{"formula": "B1 Bi1 O3", "sg": "R32", "xc": "r2SCAN+rVV10", "unit cell volume (hexagonal axes, 15 atoms) [Å³]": 195.3, "volume per atom [Å³]": 13.02}
{"formula": "Cs2 Na1 O6 Os1", "sg": "P1", "xc": "r2SCAN meta-GGA", "unit cell volume (Z = 2) [Å³]": 351.0, "volume per atom [Å³]": 17.55}
{"formula": "Mg1 O3 S1", "sg": "P2₁/c", "xc": "r2SCAN meta-GGA", "unit cell volume (40 atoms) [Å³]": 499.2}
{"formula": "Ba2 Cd1 O6 W1", "sg": "I4/m", "xc": "N12-SX", "unit cell volume [Å³]": 295.5, "number of atoms in the cell": 20, "volume per atom [Å³]": 14.77}